Formula, Space group, Functional, Bulk modulus B [GPa]
strontium nickel nitride SrNiN3, #12, DFT (r2SCAN), 45